Simulation summary

compound & symmetry & method & volume of the conventional unit cell (hexagonal axes) [Å³] & number of atoms in the cell \\
\hline
rhombohedral AlGaP$_{2}$ & R3m, No. 160 & PET-OMAD-S (machine-learned potential) & 243.5 & 12 \\